Computed values

Q: What does r2SCAN+rVV10 give for C8H12N2O2 (space group P2_1/c)?
A: The band gap pressure coefficient is -44.9 meV/GPa, the calculated slope of Eg versus the natural logarithm of volume is 0.60 eV, the calculated direct-gap volume deformation potential aV is 0.48 eV and the K is 13.4 GPa.